SrMgGa3 [Cmcm, No. 63] by r2SCAN -> modulus of the magnesium nuclear quadrupole coupling e²Qq/h 7.14 MHz, highest Mg NQR frequency 2.02 MHz
SrPaNbO6 [P-31c] by r2SCAN -> modulus of the oxygen nuclear quadrupole coupling e²Qq/h 0.544 MHz, highest O NQR frequency 0.149 MHz
CaRu2Sn2B [P4/mmm] by r2SCAN -> modulus of the boron nuclear quadrupole coupling e²Qq/h 1.98 MHz, highest B NQR frequency 0.988 MHz
MnAsO4 [Cmmm, No. 65] by r2SCAN+U -> modulus of the arsenic nuclear quadrupole coupling e²Qq/h 29.0 MHz, highest As NQR frequency 14.6 MHz